First-principles data

## K2CO3 (P21/c)
r2SCAN results
strongest infrared line: 1411 cm-1
strongest infrared line's intensity: 1286 km/mol
total infrared intensity: 3087 km/mol
highest polar longitudinal frequency: 1514 cm-1

## HfS₃Sn (Pnma)
r2SCAN+rVV10 and r2SCAN results
strongest infrared line: 168 cm-1
strongest infrared line's intensity: 1126 km/mol
total infrared intensity: 2557 km/mol
highest polar longitudinal frequency: 337 cm-1

## foordite Nb₂O₆Sn
r2SCAN results
strongest infrared line: 499 cm-1
strongest infrared line's intensity: 3413 km/mol
total infrared intensity: 17807 km/mol
highest polar longitudinal frequency: 902 cm-1

## MgO₁₀V₄ (Amm2)
r2SCAN+U and HSE06 results
strongest infrared line: 543 cm-1
strongest infrared line's intensity: 4609 km/mol
total infrared intensity: 14971 km/mol
highest polar longitudinal frequency: 1121 cm-1

## Ba₃GaN₃ (P6₃/m)
r2SCAN results
strongest infrared line: 361 cm-1
strongest infrared line's intensity: 2879 km/mol
total infrared intensity: 6591 km/mol
highest polar longitudinal frequency: 583 cm-1

## O₆PdTeY (P3̄1c)
r2SCAN and HSE06 results
strongest infrared line: 463 cm-1
strongest infrared line's intensity: 2702 km/mol
total infrared intensity: 6671 km/mol
highest polar longitudinal frequency: 709 cm-1

## SrCa3O4 (Pm-3m)
r2SCAN results
strongest infrared line: 220 cm-1
strongest infrared line's intensity: 4203 km/mol
total infrared intensity: 5436 km/mol
highest polar longitudinal frequency: 545 cm-1

## TiS3 (P21/m)
r2SCAN+rVV10 and r2SCAN results
strongest infrared line: 275 cm-1
strongest infrared line's intensity: 1015 km/mol
total infrared intensity: 1323 km/mol
highest polar longitudinal frequency: 569 cm-1

## F₅Fe₄O₃ (Cmcm)
r2SCAN+U and HSE06 results
strongest infrared line: 558 cm-1
strongest infrared line's intensity: 2069 km/mol
total infrared intensity: 8265 km/mol
highest polar longitudinal frequency: 766 cm-1

## Bi₂CaMgSr (Cmc2₁)
r2SCAN+rVV10 and r2SCAN results
strongest infrared line: 163 cm-1
strongest infrared line's intensity: 302 km/mol
total infrared intensity: 1105 km/mol
highest polar longitudinal frequency: 256 cm-1

## Ag₂O₄SiZn (I4̄)
r2SCAN results
strongest infrared line: 885 cm-1
strongest infrared line's intensity: 1696 km/mol
total infrared intensity: 4372 km/mol
highest polar longitudinal frequency: 947 cm-1

## MgMn2Ge4O12 (C2)
r2SCAN+U and HSE06 results
strongest infrared line: 713 cm-1
strongest infrared line's intensity: 1834 km/mol
total infrared intensity: 14237 km/mol
highest polar longitudinal frequency: 963 cm-1

## Ba₄O₁₂Ta₂W (R3m)
r2SCAN results
strongest infrared line: 125 cm-1
strongest infrared line's intensity: 4377 km/mol
total infrared intensity: 21788 km/mol
highest polar longitudinal frequency: 885 cm-1

## SrC2-II (C2/c)
r2SCAN results
strongest infrared line: 210 cm-1
strongest infrared line's intensity: 280 km/mol
total infrared intensity: 832 km/mol
highest polar longitudinal frequency: 355 cm-1

## lacunar spinel GeS₈V₄
r2SCAN+U and PBEsol+U results
strongest infrared line: 338 cm-1
strongest infrared line's intensity: 445 km/mol
total infrared intensity: 2606 km/mol
highest polar longitudinal frequency: 419 cm-1

## MnO₆TeTi (P3̄1c)
r2SCAN+U and HSE06 results
strongest infrared line: 319 cm-1
strongest infrared line's intensity: 2708 km/mol
total infrared intensity: 8624 km/mol
highest polar longitudinal frequency: 753 cm-1